DFT results

Formula, Space group, System, Theory, Remark, Result
ZrSn2S3Se3, P3m1, uniaxially strained by +1.5% along [11-20], PET-MAD-S 1.6+D3(BJ) (machine-learned potential), -, min. optical phonon freq. at Γ (imag. as negative) 21.18 cm-1
Pd2Pt2Au3, C2/m, -, r2SCAN, -, intensity reflection coefficient at 450 nm 60 %; intensity reflection coefficient at 550 nm 65 %; intensity reflection coefficient at 633 nm 69 %; intensity reflection coefficient at 650 nm 70 %
GaCrV2O6, R3, -, r²SCAN+U, -, DOS effective mass md* of the conduction band 2.3 m₀; electron effective density of states (Nc) at room temperature 9e+19 cm^-3; energy separation to the next conduction band of the same spin 0.26 eV; ΔE from CBM to opposite-spin CBM 1.06 eV; hole effective mass 6.5 m₀; hole density-of-states effective mass 8.5 m₀
CeS2I2, P-1, -, r²SCAN+rVV10, -, ⟨q_Bader⟩(Ce) 1.85 e; ⟨q_Bader⟩(S) -0.42 e; ⟨q_Bader⟩(I) -0.50 e
SiSe2, P21/c, absolute temperature 600 K, r²SCAN+rVV10, -, percentage ratio of third-order to harmonic forces under classical thermal sampling 23; percentage contribution of four-phonon processes to the scattering of heat-carrying phonons 17; Wigner coherence term as a percentage of total κL 10
BaGa2GeS6, P1, -, r²SCAN shifted to the HSE06 gap, -, lowest photon energy with direct absorption coefficient α_dir ≥ 1 μm⁻¹ 4.00 eV; computed energy difference ΔE (absorption onset minus band gap) 0.15 eV; lowest photon energy with direct absorption coefficient α_dir ≥ 10 μm⁻¹ 4.15 eV; optical absorption coefficient for vertical transitions at a wavelength of 589 nm 0.00 per μm; limiting efficiency of a 0.5-micrometre-thick solar cell based on the direct absorption spectrum 0.0 %
C15H10ClFO, P-1, -, r²SCAN+rVV10, -, energy above the convex hull 231 meV per atom; crystal binding energy relative to isolated atoms 5.28 eV atom⁻¹; theoretical density 1.54 g/cm³
beta-WCl6, -, -, r²SCAN+rVV10, -, W root mean square displacement (1D RMSD) at 298 K 0.131 Å; Cl root mean square displacement (1D RMSD) at 298 K 0.169 Å
Ti3V3N, Fd-3m, -, r2SCAN, -, "ε″ (interband, 3 eV) 16; ε″ (interband, 5 eV) 7.7"
Rb2CaCdP2, Ibam, -, r²SCAN+rVV10 shifted to the HSE06 gap, -, computed energy difference ΔE (absorption onset minus band gap) 0.34 eV; lowest photon energy with direct absorption coefficient α_dir ≥ 10 μm⁻¹ 2.69 eV; optical absorption coefficient for vertical transitions at a wavelength of 589 nm 1.0 per μm; limiting efficiency of a 0.5-micrometre-thick solar cell based on the direct absorption spectrum 16.7 %
Fe(N2H5)2(SO4)2, P-1, -, HSE06, -, computed direct gap Eg^dir 4.22 eV
Sc2MnTeO8, Cmmm, alternating spin-up and spin-down (001) planes, PBEsol, -, largest local magnetic moment (spin contribution) 2.722 Bohr magnetons; median optical transition energy 5.552 eV; energy difference ΔE with respect to the ferromagnetically initialised state -1.95 meV per Mn atom
BiCuW2O8(010) surface, P-1, "half a plane of BiCu termination above O, from the bulk band edges", r2SCAN, -, VBM depth below vacuum 3.8 eV
SrPbF6, Fm-3m, same cell size and shape as SrThF6, HSE06+BSE, -, exciton binding energy (lowest direct state) 3.508 eV; lowest dipole-allowed exciton energy 2.703 eV
Eu2PI, R-3m, "(10-14) surface, ending in Eu over PI", r²SCAN+rVV10, -, mean of the two principal surface stresses (tension positive) 0.3 N/m
Y2MnTe4, Fd-3m, -, r²SCAN+rVV10 and PBEsol+U, -, position of the strongest infrared absorption band 135 cm-1; highest infrared intensity among the vibrational modes 1022 km/mol; total IR intensity 1839 km/mol; highest polar LO phonon frequency 205 cm-1
dehydroxylated pyrophyllite (Al2Si4O11), P-1, "boron-on-silicon substitution, Wyckoff site 2i, x = 0.23, y = 0.51, z = 0.7", r²SCAN+rVV10 with HSE06 band edges, further charges may be stable, ε(0/-1) − Ev 2.12 eV; Ec − ε(0/-1) 4.00 eV
CrSn2, P6222, +1.5% equibiaxial strain in (0001), HSE06, -, computed band gap 0.0 eV
Hf4As3P, P-3m1, -, r2SCAN, -, formation enthalpy -1.3 eV atom⁻¹
PtP2S6, R3, at 600 K, r²SCAN+rVV10, -, phonon frequency below which 50% of the heat is carried 50 cm-1; phonon frequency below which 90% of the heat is carried 87 cm-1
C3H19NNa2O12P2, P-1, -, HSE06, -, computed direct gap Eg^dir 6.28 eV; computed fundamental gap including spin–orbit effects 6.24 eV
V6MoFe, Cmmm, -, r2SCAN, -, "volume dependence of the magnetic moment, ∂ln m/∂ln V 9.31"
PtSnTe(010) surface, Pca21, Te termination above Pt, r2SCAN, -, mean of the two principal surface stresses (tension positive) 0.2 N/m
FrBiMnCl6, P312, -, r²SCAN+U+rVV10, -, electric field gradient Vzz at Mn -0.33 ×10²¹ V/m²; manganese electric field gradient (EFG) asymmetry parameter 0.00; Mn quadrupolar coupling magnitude 2.64 MHz; position of the highest-frequency peak in the manganese NQR spectrum 0.791 MHz; electric field gradient Vzz at Cl -7.48 ×10²¹ V/m²; chlorine electric field gradient (EFG) asymmetry parameter 0.88
Sc3Au2Al4, C2/m, on the lattice of Sc3Au2Ga4, r²SCAN-L, -, density of electronic states g(E) within roughly 0.2 eV on either side of the Fermi level 0.527 states/eV per atom
InSb4F13, I-4, -, r2SCAN, -, ⟨q_Bader⟩(In) 0.99 e; ⟨q_Bader⟩(Sb) 2.24 e; ⟨q_Bader⟩(F) -0.77 e
La2Ni4AuP3, P-4m2, -, r2SCAN, -, ⟨q_Bader⟩(La) 1.59 e; ⟨q_Bader⟩(Ni) -0.03 e; ⟨q_Bader⟩(Au) -0.60 e; ⟨q_Bader⟩(P) -0.81 e
Rb2Ce2Fe4O9, Cmmm, -, r²SCAN+U, -, electron effective mass 2.00 m₀
CuAuAl2S4, I-42m, -, r2SCAN, without LO-TO splitting, highest-frequency Γ mode without LO–TO splitting 442 cm-1
BaAg2S2(10-11) surface, P-3m1, Ag termination above S, r2SCAN, -, out-of-plane displacement of outer silver atoms (positive away from the slab centre) -0.80 Å
C6H12Cl2GeSe2, Cmc21, holes, HSE06 + spin-orbit coupling, -, "Seebeck coefficient (1e+18 cm⁻³ doping, 300 K) 668 μV/K; Seebeck coefficient (1e+19 cm⁻³ doping, 300 K) 469 μV/K; Seebeck coefficient (1e+20 cm⁻³ doping, 300 K) 271 μV/K; Seebeck coefficient (1e+21 cm⁻³ doping, 300 K) 71 μV/K"
KTbS2, R-3m, terbium self-interstitial, r²SCAN+rVV10 with HSE06 band edges, 4f levels left out, ε(+1/0) − Ev 2.87 eV; Ec − ε(+1/0) 0.33 eV